Computed values

When K3In2I5 in C2/m is calculated with r2SCAN+rVV10, the unit-cell volume (20 atoms) is 847.2 Å³.

We ran PBEsol on GaTa₂ in I4/mmm, tetragonal and found that its volume of the conventional unit cell (6 atoms) is 100.3 Å³.

When W2MoSi6 in C222 is calculated with PET-OMAD-S (machine-learned potential), the cell volume (Z = 2) is 239.1 Å³ and the volume per atom is 13.28 Å³.

We ran PBEsol on BaNa₂S₂ in P3̄m1, trigonal and found that its cell volume V (Z = 1) is 132.5 Å³.